formula & space group & case & theory & remark & result \\
\hline
Mg2FeSbO6 & R3 & - & r2SCAN+U and HSE06 & signs depend on the cell's orientation & piezoelectric stress coefficient (e11) 0.02 C/m²; piezoelectric stress coefficient (e14) 0.06 C/m²; piezoelectric stress coefficient (e15) 0.40 C/m²; piezoelectric stress coefficient (e22) 0.25 C/m²; piezoelectric stress coefficient (e31) -0.11 C/m²; piezoelectric stress coefficient (e33) 0.49 C/m² \\
Li8Sb2Po & Immm & - & r2SCAN & - & electrons per atom (filled shells, Sb 5s) 1.6; band centre from the valence band top (filled shells, Sb 5s) -8.57 eV; electrons per atom (filled shells, Sb 5p) 4.9; band centre from the valence band top (filled shells, Sb 5p) -1.62 eV; electrons per atom (filled shells, Po 6p) 5.2; band centre from the valence band top (filled shells, Po 6p) -2.74 eV \\
K2Hg2Br5 & C2/m & - & r2SCAN+rVV10 & - & unscreened plasma energy of free electrons 2.01 eV; least unscreened plasma energy over polarisations 0.07 eV; lowest plasmon 1.65 eV; interband onset 2.45 eV; width of clear window above plasmon 0.80 eV; sunlight absorbed by an opaque piece 65 % \\
Ag5VS4F2 & Amm2 & conduction-band electrons & r2SCAN + spin-orbit coupling & The undoped crystal's own electrons and holes change the coefficient by 10 μV/K or more up to 10¹⁹ per cm³ at 600 K and up to 10²⁰ at 900 K, and the second set's often at heavier doping and lower temperature too. Those values, of which some even have their sign reversed, hang on the gap, and on giving electrons and holes the same relaxation time. r2SCAN usually makes a gap too narrow. HSE06 gives these bands a gap of 1.10 eV & Seebeck coefficient at 900 K (doping 1e+18 per cm³) 12 μV/K; Seebeck coefficient at 900 K (doping 1e+19 per cm³) -63 μV/K; Seebeck coefficient at 900 K (doping 1e+20 per cm³) -240 μV/K; Seebeck coefficient at 900 K (doping 1e+21 per cm³) -119 μV/K \\
La4CoNi3 & Pmm2 & - & r2SCAN & - & electrons per atom (filled shells, La 5d) 2.4; band centre from the Fermi level (filled shells, La 5d) -1.93 eV; electrons per atom (filled shells, La 4f) 0.2; band centre from the Fermi level (filled shells, La 4f) -1.46 eV; electrons per atom (filled shells, Co 3d) 7.9; band centre from the Fermi level (filled shells, Co 3d) -1.67 eV \\
Ba(ClO4)2 & Fddd & conduction-band electrons & r2SCAN + spin-orbit coupling & - & highest power factor over relaxation time (300 K) 12 ×10¹⁰ W/(m K² s); highest power factor over relaxation time (600 K) 23 ×10¹⁰ W/(m K² s); highest power factor over relaxation time (900 K) 29 ×10¹⁰ W/(m K² s) \\
SrCuSF(100) slab & P4/nmm & 9.7-Å-thick slab & r2SCAN+D4 & - & surface energy 0.82 J/m2 \\
Ca3Pd6PtB2 & R-3m & - & r2SCAN & - & interband ε2 (3 eV) 8.1; interband ε2 (5 eV) 5.6 \\
ferroelectric orthorhombic HfO2 (100)/tetragonal SrO2 (001) & - & - & r2SCAN+rVV10 with HSE06 band edges & - & valence offset (film less substrate) -1.52 eV; conduction offset (film less substrate) -0.18 eV \\
wurtzite-derived Mg2PN3 & - & conduction-band electrons & r2SCAN + spin-orbit coupling & - & highest power factor over relaxation time (with a coefficient of at least 100 microvolt per K, 300 K) 2.6 ×10¹⁰ W/(m K² s); highest power factor over relaxation time (with a coefficient of at least 100 microvolt per K, 600 K) 35 ×10¹⁰ W/(m K² s) \\
Ba2Zn3Al2 & C2/m & - & r2SCAN & - & states at the Fermi level per eV per atom of its element (Ba 5d) 0.74; states at the Fermi level per eV per atom of its element (Zn 3d) 0.011; states at the Fermi level per eV per atom of its element (Al 3p) 0.77 \\
RbAmCl6 & C2/m & - & r2SCAN+rVV10 shifted to the HSE06 gap & - & refractive index at 589 nm (at 36° from c) 2.56; refractive index at 589 nm (at 52° from a) 2.84; refractive index at 589 nm (along b) 2.86 \\